Computed values

Pd<sub>2</sub>Ti<sub>4</sub>Zn<sub>5</sub> in P2/m, no. 10; r2SCAN; elastic constant (C44) 24.4 GPa; elastic constant (C55) 61.2 GPa; elastic constant (C66) 11.2 GPa; elastic constant (C15) -2.3 GPa; elastic constant (C25) 0.8 GPa; elastic constant (C35) -1.6 GPa
Al<sub>3</sub>Cu<sub>2</sub>PdScZr<sub>2</sub> in Amm2, no. 38; r2SCAN; elastic constant (C44) 62.1 GPa; elastic constant (C55) 90.3 GPa; elastic constant (C66) 90.7 GPa
Sb4As2Se3 in C2/m; r²SCAN+rVV10; elastic constant (C46) -0.9 GPa
CoCu<sub>4</sub>Pt<sub>5</sub> in P4/mmm, no. 123; r2SCAN; elastic constant (C11) 352 GPa; elastic constant (C12) 135 GPa; elastic constant (C13) 182 GPa; elastic constant (C33) 246 GPa; elastic constant (C44) 99.5 GPa; elastic constant (C66) 49.3 GPa
Al<sub>3</sub>InPt<sub>2</sub>Sc<sub>2</sub> in Cm, no. 8; r2SCAN; elastic constant (C46) 0.9 GPa
Ca<sub>3</sub>Cu<sub>2</sub>Ga<sub>4</sub> in C2/m, no. 12; r2SCAN; elastic constant (C44) 46.3 GPa; elastic constant (C55) 27.0 GPa; elastic constant (C66) 43.3 GPa; elastic constant (C15) -18.0 GPa; elastic constant (C25) -3.5 GPa; elastic constant (C35) -19.7 GPa
C16H12O in P-1; r²SCAN+rVV10; elastic constant (C11) 16.2 GPa; elastic constant (C12) 7.8 GPa; elastic constant (C13) 9.0 GPa; elastic constant (C22) 26.9 GPa; elastic constant (C23) 2.2 GPa; elastic constant (C33) 22.6 GPa
CSc<sub>2</sub>SnZr in P4/mmm, no. 123; r2SCAN; elastic constant (C11) 240 GPa; elastic constant (C12) 50.7 GPa; elastic constant (C13) 54.9 GPa; elastic constant (C33) 277 GPa; elastic constant (C44) 76.7 GPa; elastic constant (C66) 83.4 GPa
CaYAl4 in F-43m; r2SCAN; elastic constant (C11) 154 GPa; elastic constant (C12) 32.2 GPa; elastic constant (C44) 52.9 GPa
AsCeO<sub>3</sub> in P2<sub>1</sub>/c, no. 14; r²SCAN+U; elastic constant (C44) 44.4 GPa; elastic constant (C55) 56.8 GPa; elastic constant (C66) 48.2 GPa; elastic constant (C15) 9.1 GPa; elastic constant (C25) -5.6 GPa; elastic constant (C35) 15.3 GPa
Cu<sub>5</sub>Na<sub>2</sub>O<sub>14</sub>Si<sub>4</sub> in P-1, no. 2; r2SCAN; elastic constant (C45) -18.9 GPa; elastic constant (C46) -2.7 GPa; elastic constant (C56) -4.7 GPa
BaO<sub>17</sub>V<sub>10</sub> in C2/c, no. 15; r²SCAN+U; elastic constant (C11) 312 GPa; elastic constant (C12) 107 GPa; elastic constant (C13) 94.8 GPa; elastic constant (C22) 325 GPa; elastic constant (C23) 125 GPa; elastic constant (C33) 299 GPa
In<sub>3</sub>O<sub>8</sub>P<sub>2</sub> in I-43d, no. 220; r2SCAN; elastic constant (C11) 135 GPa; elastic constant (C12) 54.9 GPa; elastic constant (C44) 19.3 GPa
Pd<sub>2</sub>SiZn in Cmcm, no. 63; r2SCAN; elastic constant (C44) 63.6 GPa; elastic constant (C55) 52.4 GPa; elastic constant (C66) 26.1 GPa
C<sub>10</sub>H<sub>10</sub>CaO<sub>8</sub>S<sub>2</sub> in P-1, no. 2; r²SCAN+rVV10; elastic constant (C45) 0.6 GPa; elastic constant (C46) -0.2 GPa; elastic constant (C56) -0.8 GPa
GaMgO<sub>4</sub>Sc in Imma, no. 74; r2SCAN; elastic constant (C11) 306 GPa; elastic constant (C12) 94.8 GPa; elastic constant (C13) 133 GPa; elastic constant (C22) 333 GPa; elastic constant (C23) 129 GPa; elastic constant (C33) 273 GPa